Calculated properties

compound; space group; theory; result
half-Heusler ScNiSb; F-43m; PBEsol; cell volume (12 atoms) 219.3 Å³
Cd4HgSe2Te3; Imm2; HSE06; "cell volume 653.7 Å³; number of formula units Z 2; volume per atom 32.68 Å³"